{"compound": "NbVW6", "space_group": "Cmmm", "method": "DFT (r2SCAN)", "unscreened Drude ħω_p [eV]": 6.58, "smallest eigenvalue of the unscreened plasma frequency tensor [eV]": 6.44, "first (lowest) plasmon energy [eV]": 15.52, "LSPR quality factor −ε′/ε″ (λ = 633 nm)": 0.10, "solar-weighted absorptance of an optically thick sample [%]": 36, "daylight transmission at 10 nm thickness [%]": 19}
{"compound": "HoErO₂S", "space_group": "P3m1", "method": "DFT (r2SCAN)", "electron effective mass [mₑ]": 0.67}
{"compound": "YNiBC", "space_group": "P4/nmm", "method": "DFT (r2SCAN)", "L*": 75, "CIELAB red-green coordinate a*": -1, "colour coordinate b*": 2, "C* (CIELAB color)": 2}
{"compound": "LaRhSbO", "space_group": "P4/nmm", "method": "DFT (r2SCAN)", "density of states at the Fermi level with spin-orbit coupling [per eV per atom]": 0.51}
{"compound": "CaLiSeF", "space_group": "P4/nmm", "method": "WC", "calculated minimum direct band gap [eV]": 3.021}
{"compound": "ordered Sn₀.₁₂₅Si₀.₈₇₅", "space_group": "Cm", "system": "+1.6% biaxial strain parallel to (001)", "method": "DFT (r2SCAN)", "mean atomic volume [Å3/atom]": 22.2}
{"compound": "MgTe₂O₅", "space_group": "Pbcn", "method": "DFT (r2SCAN)", "highest polar LO phonon frequency [cm-1]": 805}
{"compound": "Cd₃S₂Se", "space_group": "Immm", "system": "P = 0.5 GPa", "method": "hybrid DFT (HSE06)", "mean atomic volume [Å3/atom]": 21.0}
{"compound": "Na2SrPbCl6", "space_group": "R3", "method": "r2SCAN shifted to the HSE06 gap+SOC", "static index of refraction (electronic only)": 1.76, "ε∞": 3.10, "589 nm refractive index": 1.80, "optical birefringence (λ → ∞)": 0.022, "Δn(589 nm)": 0.025, "Abbe value": 25}
{"compound": "Na₂SO₃", "space_group": "P-3", "method": "DFT (r2SCAN)", "mh* (ab plane) [mₑ]": 6.8, "hole effective mass along c [mₑ]": 3.7}
{"compound": "La₃CTe₂", "space_group": "C2/c", "method": "r2SCAN+rVV10", "L*": 63, "CIELAB red-green coordinate a*": 3, "colour coordinate b*": 2, "C* (CIELAB color)": 4}
{"compound": "CuI", "space_group": "P3m1", "method": "r2SCAN+rVV10", "NN Cu–I separation [Å]": 2.57}
{"compound": "TiMnRhSn", "space_group": "F-43m", "method": "DFT (LDA)", "frequency of the lowest Γ-point optical mode (negative values denote imaginary frequencies) [cm-1]": 214.1}
{"compound": "NaIO₂F₂", "space_group": "Cmcm", "system": "mobile electrons", "method": "r2SCAN+SOC", "600 K Seebeck coefficient when doped to 1e+18 carriers per cubic centimeter [uV/K]": -762, "600 K Seebeck coefficient when doped to 1e+19 carriers per cubic centimeter [uV/K]": -564, "600 K Seebeck coefficient when doped to 1e+20 carriers per cubic centimeter [uV/K]": -365, "600 K Seebeck coefficient when doped to 1e+21 carriers per cubic centimeter [uV/K]": -169}
{"compound": "CuAu3Ge", "space_group": "P21/m", "method": "DFT (r2SCAN)", "Cu 3d orbital occupancy per atom": 9.8, "Cu 3d-band center vs. EF (occupied states) [eV]": -2.51, "Au 5d orbital occupancy per atom": 9.7, "Au 5d-band center vs. EF (occupied states) [eV]": -4.73, "Ge 4s orbital occupancy per atom": 1.8, "Ge 4s-band center vs. EF (occupied states) [eV]": -8.18}
{"compound": "BeAl2O4", "space_group": "Pnma", "system": "at 600 K", "method": "DFT (r2SCAN)", "lattice thermal conductivity [W/m·K]": 12, "isotopically pure lattice thermal conductivity [W/m·K]": 13, "κ_lat (grain size 100 nm) [W/m·K]": 10, "lattice contribution to the thermal diffusivity [mm²/s]": 2.8, "CV [MJ/(m³ K)]": 4.39, "anharmonic phonon line width in % of frequency (heat-capacity-weighted average)": 1.6}